Within hybrid DFT (HSE06), AgNa$_4$I$_5$ (R$\bar{3}$m) is found to have an a-axis lattice constant of 4.539 Å and a unit-cell edge length c of 55.52 Å. RhAg2In (P4/mmm) was studied in DFT (r2SCAN), where its a-axis lattice constant equals 3.937 Å and its unit-cell edge length c equals 4.375 Å.